r2SCAN+rVV10 predicts that C10H8Br2N2Zn in P-1 has a formation enthalpy of -0.15 eV/atom. DFT-r2SCAN gives Y2CuB2 in Cmmm an interband contribution to ε_2 at 0.5 eV of 49, an interband contribution to ε_2 at 0.75 eV of 18, an interband contribution to ε_2 at 1 eV of 15, an interband contribution to ε_2 at 1.25 eV of 12, an interband contribution to ε_2 at 1.5 eV of 8.3 and an interband contribution to ε_2 at 2 eV of 7.1. DFT-r2SCAN gives HfTi2C4 in Immm a bulk elastic modulus of 258 GPa. r2SCAN+rVV10 with HSE06 band edges gives silver-site strontium (Sr_Ag) in AgMg2InSe4 in I-42m (growth conditions most conducive to defect formation) a defect formation energy of the +1 charge state for E_F at the valence band edge of 0.14 eV, a defect formation energy of the 0 charge state for E_F at the valence band edge of 2.31 eV and a defect formation energy of the -1 charge state for E_F at the valence band edge of 5.12 eV.